Formula; Space group; Method; Result
Mo₂Ta₅; C2/m, #12; r2SCAN; "average Ta Bader charge 0.26 e; average Mo Bader charge -0.64 e"
BiS₄Tl₅; C2/m, #12; r²SCAN+rVV10; "average Tl Bader charge 0.51 e; average Bi Bader charge 1.36 e; average S Bader charge -0.98 e"
La₆NP₂S₃; C2/m, #12; r²SCAN+rVV10; "average La Bader charge 1.65 e; average P Bader charge -1.81 e; average N Bader charge -1.88 e; average S Bader charge -1.46 e"
Ni19Ge12; C2; r2SCAN; "average Ni Bader charge -0.11 e; average Ge Bader charge 0.18 e"
KNaB12H12; P1; r2SCAN; "average K Bader charge 0.89 e; average Na Bader charge 0.90 e; average B Bader charge 0.50 e; average H Bader charge -0.65 e"
InLa₃Zn₂; Cmmm, #65; r2SCAN; "average La Bader charge 1.14 e; average Zn Bader charge -1.10 e; average In Bader charge -1.23 e"
AsOYZn; R3̄m, #166; r2SCAN; "average Y Bader charge 2.12 e; average Zn Bader charge 0.58 e; average As Bader charge -1.24 e; average O Bader charge -1.45 e"
C₅H₈O₃; C2/c, #15; r²SCAN+rVV10; "average C Bader charge 0.63 e; average H Bader charge 0.05 e; average O Bader charge -1.18 e"
RuSb2Te; Immm; r²SCAN+rVV10; "average Ru Bader charge -0.36 e; average Sb Bader charge 0.15 e; average Te Bader charge 0.06 e"
Ag₂Cl₆Cr; P1̄, #2; r²SCAN+U+rVV10; "average Ag Bader charge 0.74 e; average Cr Bader charge 1.66 e; average Cl Bader charge -0.52 e"
Ca₅Cu₂In; I4/mcm, #140; r2SCAN; "average Ca Bader charge 1.26 e; average Cu Bader charge -1.71 e; average In Bader charge -2.89 e"
La2ZnAl2; C2/m; r2SCAN; "average La Bader charge 1.18 e; average Zn Bader charge -1.08 e; average Al Bader charge -0.65 e"
Sr3OsO6; P-1; r2SCAN; "average Sr Bader charge 1.61 e; average Os Bader charge 2.57 e; average O Bader charge -1.23 e"
AlFe₆Sn; P4/mmm, #123; r2SCAN; "average Fe Bader charge -0.23 e; average Al Bader charge 1.45 e; average Sn Bader charge -0.08 e"
AlCoZr₄; I422, #97; r2SCAN; "average Zr Bader charge 0.70 e; average Co Bader charge -1.75 e; average Al Bader charge -1.05 e"
Cs2Na3TlO4; P21/c; r2SCAN; "average Cs Bader charge 0.79 e; average Na Bader charge 0.85 e; average Tl Bader charge 1.23 e; average O Bader charge -1.34 e"
CInTi₃; Cmcm, #63; r2SCAN; "average Ti Bader charge 1.23 e; average In Bader charge -1.46 e; average C Bader charge -2.24 e"
B₄Mg₃O₁₆V₅; P1, #1; r²SCAN+U; "average Mg Bader charge 1.77 e; average V Bader charge 1.88 e; average B Bader charge 2.42 e; average O Bader charge -1.52 e"
Ca₃Ir₂Zn; R3̄c, #167; r2SCAN; "average Ca Bader charge 1.34 e; average Ir Bader charge -1.74 e; average Zn Bader charge -0.54 e"
CuPdAsS2; Cmc21; r2SCAN; "average Cu Bader charge 0.60 e; average Pd Bader charge 0.20 e; average As Bader charge 0.43 e; average S Bader charge -0.61 e"
Fe2CoSi; P4mm; r2SCAN; "average Fe Bader charge 0.06 e; average Co Bader charge -0.35 e; average Si Bader charge 0.24 e"
Co₂IrNi₆; C2/m, #12; r2SCAN; "average Co Bader charge 0.30 e; average Ni Bader charge 0.01 e; average Ir Bader charge -0.62 e"
Ir₂La₃Sn₇; Cmmm, #65; r2SCAN; "average La Bader charge 1.47 e; average Ir Bader charge -1.49 e; average Sn Bader charge -0.21 e"
rock-salt LuS; Fm-3m; r2SCAN; "average Lu Bader charge 1.70 e; average S Bader charge -1.70 e"